Task: estimate the r²SCAN result for RuZnLi4O6 (C2, monoclinic).
Answer: unit-cell volume (Z = 2) 213.1 Å³ and volume per atom 8.880 Å³

Q: What does rev-vdW-DF2 give for WMoTe4 (P-6m2)?
A: The unit-cell volume (6 atoms) is 159.8 Å³.

Task: estimate the PBEsol result for monoclinic niobium(IV) telluride (C2/m, monoclinic).
Answer: unit-cell volume (18 atoms) 454.9 Å³

Q: What does PBE give for LiMgHf2Si2 (P-4m2)?
A: The unit-cell volume (Z = 1) is 104.0 Å³.

Q: What does PBE+D3(BJ) give for ZrHf3Se8 (C2/m, monoclinic)?
A: The unit-cell volume is 581.9 Å³ and the number of formula units Z is 2.

Task: estimate the r²SCAN result for Sn3CdZnO8 (Cm, monoclinic).
Answer: unit-cell volume (Z = 2) 338.7 Å³

Q: What does LDA give for GaNi2As (Pmn2_1, orthorhombic)?
A: The unit-cell volume is 102.6 Å³, the number of formula units Z is 2 and the volume per atom is 12.82 Å³.

Task: estimate the HSE06+D3 result for N3S3Cl3 (R3m, rhombohedral).
Answer: unit-cell volume (hexagonal axes, Z = 3) 584.5 Å³ and volume per atom 21.65 Å³

Task: estimate the PBEsol result for GaInCu2O4 (P-3m1, trigonal).
Answer: unit-cell volume 98.41 Å³ and number of formula units Z 1

Task: estimate the r²SCAN result for Bi2Cd2RbCs (P4mm, tetragonal).
Answer: unit-cell volume 228.8 Å³ and number of formula units Z 1

Task: estimate the r²SCAN result for RuSi2 (Fm-3m, cubic).
Answer: unit-cell volume 179.9 Å³ and number of formula units Z 4

Q: What does r²SCAN give for PbSi7 (Cm, monoclinic)?
A: The unit-cell volume is 354.0 Å³, the number of atoms in the cell is 16 and the volume per atom is 22.13 Å³.

Q: What does r²SCAN give for NaCl-type lutetium(III) nitride?
A: The unit-cell volume (Z = 4) is 106.3 Å³ and the volume per atom is 13.29 Å³.

Task: estimate the r²SCAN+rVV10 result for ScYGe2O7 (C2, monoclinic).
Answer: unit-cell volume (22 atoms) 285.5 Å³

Q: What does PBEsol give for CsCl-type RuV?
A: The unit-cell volume (Z = 1) is 26.23 Å³.

Task: estimate the PBEsol result for Cr3B4 (Immm, orthorhombic).
Answer: unit-cell volume 109.2 Å³ and number of atoms in the cell 14

Task: estimate the PBE result for Cs2BaZrS4 (P-3m1).
Answer: unit-cell volume 252.2 Å³ and number of atoms in the cell 8

Q: What does MACE-MPA-0 (machine-learned potential) give for SnNa2Br4 (Cmmm, orthorhombic)?
A: The unit-cell volume (Z = 2) is 468.1 Å³.

Q: What does r²SCAN give for WSi2P4 (R3m, rhombohedral)?
A: The unit-cell volume (hexagonal axes) is 401.5 Å³ and the number of formula units Z is 3.

Q: What does HSE06 give for cubic Laves phase Co2Ta?
A: The unit-cell volume (Z = 8) is 326.4 Å³.

Q: What does r²SCAN+rVV10 give for ZnYRbTe3 (Pnma, orthorhombic)?
A: The unit-cell volume is 837.4 Å³ and the number of atoms in the cell is 24.

Q: What does r²SCAN give for Pd3NiCo (P2_1/m, monoclinic)?
A: The unit-cell volume (Z = 2) is 134.3 Å³.

Task: estimate the r²SCAN+rVV10 result for PbCaLi2Br6 (R3, rhombohedral).
Answer: unit-cell volume (hexagonal axes, 30 atoms) 843.0 Å³ and volume per atom 28.10 Å³

Q: What does r²SCAN+rVV10 give for C5H6O3 (P2_1/c, monoclinic)?
A: The unit-cell volume (56 atoms) is 501.2 Å³.